formula & space group & theory & result \\
\hline
VW4Cr & P4/mmm & r2SCAN & energy above hull 82 meV/atom; cohesive energy 6.66 eV/atom; states at Fermi level 0.41 per eV per atom; unenhanced Sommerfeld coefficient 5.82 mJ/(mol K²); density 15.78 g/cm³; formation energy with spin-orbit coupling 0.026 eV/atom \\
magnesium nickel germanide Mg$_{3}$Ni$_{2}$Ge$_{3}$ & No. 63 & r2SCAN & energy above hull 26 meV/atom; cohesive energy 3.57 eV/atom; states at Fermi level 0.34 per eV per atom; unenhanced Sommerfeld coefficient 6.32 mJ/(mol K²); density 5.26 g/cm³ \\